At the r2SCAN+rVV10 level, C₁₇H₁₈Br₂N₂O (C2/c, no. 15) shows a 2p-projected electron count per C site in the occupied bands of 2.8, a band center ε_2p − E_VBM of occupied C states of -5.48 eV, a 1s-projected electron count per H site in the occupied bands of 0.7, a band center ε_1s − E_VBM of occupied H states of -5.83 eV, a 2p-projected electron count per O site in the occupied bands of 4.6 and a band center ε_2p − E_VBM of occupied O states of -3.61 eV.
According to r2SCAN+U, a (011̄2)-oriented surface of Ba₂CoB₆O₁₂ (R3̄, no. 148) (terminated by O (out of BO), with Ba, B (out of BO) and O beneath) has a surface energy of 0.59 J/m².
According to r2SCAN, Sc₂S₃ (C2/m, no. 12) has an avg. Bader charge (Sc) of 1.88 e and an avg. Bader charge (S) of -1.25 e.
At the r2SCAN level, Zr₃GeP (Cmcm, no. 63) shows a stiffness matrix element C11 of 203 GPa, a stiffness matrix element C12 of 98.4 GPa, a stiffness matrix element C13 of 82.4 GPa, a stiffness matrix element C22 of 137 GPa, a stiffness matrix element C23 of 111 GPa and a stiffness matrix element C33 of 219 GPa.
According to r2SCAN, PbNb₆S₁₆ (Amm2, no. 38) has a formation energy of -0.81 eV per atom.
At the r2SCAN level, ZnAlAsS (Pmn2₁, no. 31) shows a ρ of 3.90 g/cm^3, an energy above the lowest-energy combination of other phases of 8 meV/atom and a cohesive energy (E_coh) of 3.52 eV per atom.
According to r2SCAN+U and HSE06, FeTi4(PO4)6 (P-1) has a total (electronic + ionic) dielectric constant of 11.9.
At the r2SCAN+rVV10 level, BaPdNpTe₃ (P2₁/m, no. 11) shows a Np 5f-band center vs. E_F (occupied states) of -0.82 eV, a 5s-projected electron count per Te site in the occupied bands of 1.7, a Te 5s-band center vs. E_F (occupied states) of -11.00 eV, a 5p-projected electron count per Te site in the occupied bands of 4.7 and a Te 5p-band center vs. E_F (occupied states) of -2.66 eV.
At the HSE06 + SOC level, electrons in Ba₂PO₃N (Pnma, no. 62) shows a thermoelectric power (TEP) at 300 K with doping of 1e+18 per cubic centimetre of -601 μV/K, a thermoelectric power (TEP) at 300 K with doping of 1e+19 per cubic centimetre of -404 μV/K, a thermoelectric power (TEP) at 300 K with doping of 1e+20 per cubic centimetre of -214 μV/K and a thermoelectric power (TEP) at 300 K with doping of 1e+21 per cubic centimetre of -68 μV/K.
At the r2SCAN level, Y₅Ru (P4/mmm, no. 123) shows a PDOS(E_F) of yttrium 4d orbitals per eV per atom of Y of 0.74 and a PDOS(E_F) of ruthenium 4d orbitals per eV per atom of Ru of 0.26.
At the r2SCAN shifted to the HSE06 gap + SOC level, CsK₅I₆ (C2/m, no. 12) shows a photon energy hν at the 1 per micron onset of direct absorption of 4.70 eV, a calculated optical absorption onset relative to E_g of 0.05 eV, a photon energy hν at the 10 per micron onset of direct absorption of 5.58 eV, a direct optical absorption coefficient α at λ = 589 nm of 0.00 per μm and a theoretical maximum power conversion efficiency of a 0.5 μm thick solar cell from direct absorption of 0.0 %.
According to r2SCAN with the coupling to phonons, cubic perovskite BaNbO₃ (Pm3̄m, no. 221) has an electronic heat capacity coefficient calculated with r2SCAN, after any correction for spin-orbit interaction of 3.53 mJ/(mol K²).